| compound | symmetry | system | theory | remark | result |
|---|---|---|---|---|---|
| rock-salt YP | Fm-3m | holes | r2SCAN + spin-orbit coupling | The undoped crystal's own electrons and holes change the coefficient by 10 μV/K or more up to 10²⁰ per cm³ at 300 K, up to 10²⁰ at 600 K and up to 10²¹ at 900 K, and the second set's often at heavier doping and lower temperature too. Those values, of which some even have their sign reversed, hang on the overlap, and on giving electrons and holes the same relaxation time. r2SCAN can close a real gap. HSE06 gives these bands no gap | 900 K Seebeck coefficient when doped to 1e+18 carriers per cubic centimeter -16 μV K⁻¹; 900 K Seebeck coefficient when doped to 1e+19 carriers per cubic centimeter -15 μV K⁻¹; 900 K Seebeck coefficient when doped to 1e+20 carriers per cubic centimeter -9 μV K⁻¹; 900 K Seebeck coefficient when doped to 1e+21 carriers per cubic centimeter 43 μV K⁻¹ |
| IrO$_{4}$Rb$_{2}$Tl | No. 119 | - | DFT (r2SCAN) | - | opposite-spin valence band edge below the VBM 1.03 eV; fully spin-polarised energy range at the bottom of the conduction band 0.43 eV |
| AgAsSb$_{2}$ | No. 99 | - | DFT (r2SCAN) | - | volumetric mass density 7.28 g/cc |
| Cu3MgCr4O12 | Im-3 | - | r2SCAN+U | - | cell volume per atom 9.3 Å³/atom |
| Ce(001)/O-terminated delafossite-type PdCoO$_{2}$(0001) | - | - | r2SCAN+rVV10 | this method failed its lab check | reversible work per unit area to separate the interface into two free surfaces 5.34 J/m²; interfacial work of adhesion (bounded above by 2γ of the metal) 2.92 J/m²; contact angle (CA) 0 ° |
| CdMg$_{2}$Se$_{3}$ | No. 9 | selenium vacancy (V$_\text{Se}$), on the 4a site, fractional coordinates 0.37, 0.09, 0.12 | r2SCAN+rVV10 with HSE06 band edges | - | (2+/0) transition level above the valence band 1.40 eV; (2+/0) transition level below the conduction band 1.49 eV |
| C$_{2}$CaFeRh | No. 119 | - | DFT (r2SCAN) | - | real part of the dielectric function at 633 nm 4.6; imaginary part of the relative permittivity at 633 nm 15 |
| BePo | No. 216 | - | HSE06+D3 | - | cell volume per atom 23.6 Å³/atom |
| Ba3Ti3H2O6 | Cmcm | - | DFT (r2SCAN) | - | volumetric mass density 5.33 g/cc; energy relative to competing phases 12 meV/atom; crystal binding energy relative to isolated atoms 5.57 eV/atom; electronic density of states at the Fermi level N(E$_{F}$) 0.26 per eV per atom |
| FO$_{9}$Se$_{2}$YZr$_{5}$ | No. 25 | - | DFT (r2SCAN) | - | ΔE$_{f}$ -3.38 eV/atom |
| BaO$_{5}$PuRb$_{2}$ | No. 71 | - | DFT (r2SCAN) | - | energy above the convex hull 17 meV/atom; crystal binding energy relative to isolated atoms 4.87 eV/atom; volumetric mass density 6.07 g/cc; SOC-corrected formation energy -2.596 eV/atom |
| BaSSeSn | No. 186 | - | r2SCAN+rVV10 | - | in-plane electron effective mass m*$_{ab}$ 1.2 mₑ; conduction-band effective mass along c 5.5 mₑ |
| Ga$_{2}$MnNa$_{2}$O$_{6}$ | No. 12 | - | r2SCAN+U | - | electron effective mass m$_{n}$* (density of states) 18 mₑ; effective DOS N$_{c}$ (T = 300 K) 2e+21 per cm³; E(next same-spin CB) − E(lowest CB) 0.02 eV; m$_{h}$ 2.8 mₑ; m$_{h}$* (DOS) 3.3 mₑ; valence band effective density of states N$_{v}$ at 300 K 1.5e+20 per cm³ |
| C$_{8}$H$_{7}$KO$_{2}$S | No. 14 | fluorine atom occupying an oxygen lattice site (F$_\text{O}$), defect on 4e at 0.1, 0.06, 0.66, at the chemical potentials of the phases the host would decompose to | r2SCAN+rVV10 with HSE06 band edges | further charges may be stable | formation energy ΔE$_{f}$ with the Fermi level at the center of the bandgap 2.04 eV |
| cubic K$_{2}$SnCl$_{6}$(100)/tetragonal Ba$_{4}$As$_{2}$O(001) | - | - | r2SCAN+rVV10 | - | work per unit area to separate the interface into two free surfaces 0.93 J/m²; minimum interfacial distance 2.98 Å; dipole-induced potential shift at the interface -0.14 eV |
| NbPt$_{4}$Rh$_{4}$ | No. 139 | - | DFT (r2SCAN) | - | B$_{0}$ 270 GPa |
| PRhTa | No. 189 | - | DFT (r2SCAN) | - | ΔE$_{f}$ -0.84 eV/atom |
| NNb$_{3}$Pt$_{2}$ | No. 213 | - | DFT (r2SCAN) | - | interband ε$_{2}$ at 3 eV 18; interband ε$_{2}$ at 5 eV 10 |
| HfO$_{2}$ | No. 29 | tantalum–lanthanum complex (Ta$_\text{Hf}$–La$_\text{Hf}$) | hybrid DFT (HSE06) | some electrons of La_Hf–Ta_Hf(-4) may be the host's own; La_Hf–Ta_Hf(-4) may not be converged; some electrons of Ta_Hf(-3) may be the host's own | association energy for La$_\text{Hf}$′ + Ta$_\text{Hf}$′′′ -> (La$_\text{Hf}$-Ta$_\text{Hf}$)′′′′ (> 0 is attractive) 0.00 eV |
| VMn2CoIr2Ga2 | P-4m2 | - | DFT (r2SCAN) | - | colour parameter L* 75; a* (CIELAB colour) 1; b* -4; CIE 1976 a,b chroma 4 |
| CoO$_{8}$PbS$_{2}$ | No. 12 | - | r2SCAN+U | - | E(VB) − E(VB−1) in the spin channel of the valence-band maximum 0.36 eV |
| HfS | No. 194 | - | DFT (r2SCAN) | - | number of 5d electrons per hafnium atom in filled states 3.2; number of 3p electrons per sulfur atom in filled states 4.5; occupied S 3p band center relative to the Fermi level -5.92 eV |
| tetragonal O$_{3}$SnSr(1 0 0) surface | - | - | the study of adsorption in HSE06+D4 (starting from r2SCAN's structures) | - | ΔE$_{ads}$(OH) at the HSE06-D4 level 0.92 eV |
| CsF$_{3}$Pb | No. 38 | - | r2SCAN+rVV10 | - | calculated band gap E$_{g}$ 3.70 eV |
| Hf$_{7}$O$_{16}$Zr(1 0 1) surface | No. 119 | 2 O termination above 2 O and 4 Hf, from the bulk band edges | DFT (r2SCAN) | - | surface electron affinity (EA) 2.49 eV |
| YAG (Al$_{5}$O$_{12}$Y$_{3}$) | - | chromium atom occupying an yttrium lattice site (Cr$_\text{Y}$) | r2SCAN with HSE06 band edges | further charges may be stable | (2+/+) double donor level above the valence band 0.43 eV; (2+/+) double donor level below the conduction band 5.82 eV; (+/0) donor level above the valence band 1.68 eV; (+/0) donor level below the conduction band 4.58 eV; (0/-) acceptor level above the valence band 4.25 eV; (0/-) acceptor level below the conduction band 2.00 eV |
| Ca$_{2}$Ga$_{3}$Ir$_{4}$Mn | No. 115 | - | DFT (r2SCAN) | - | net magnetic moment μ 0.00 μ_B/atom |
| SrTiF5 | C2/c | at 3 GPa | DFT (r2SCAN) | - | net magnetic moment μ 0.14 μ_B/atom |
| HfLaNbO$_{6}$ | No. 163 | - | r2SCAN+D3(BJ)-ATM | - | cell volume per atom 14.2 Å³/atom |
| CY$_{2}$ | No. 63 | - | DFT (r2SCAN) | - | 400–700 nm absorption cross section per volume of a sphere in water in the small-particle limit 18 μm²/μm³; 700–1350 nm absorption cross section per volume of a sphere in water in the small-particle limit 6.6 μm²/μm³ |
| La$_{2}$O$_{7}$Ti$_{2}$(1 0 0) surface | No. 36 | La2O7Ti2 termination above La2O7Ti2, from the bulk band edges | DFT (r2SCAN) | - | surface electron affinity (EA) 2.21 eV |
| CHf$_{2}$Tl | No. 194 | +3% strain along the [0001] axis, no transverse cell relaxation | hybrid DFT (HSE06) | - | calculated band gap E$_{g}$ 0.00 eV |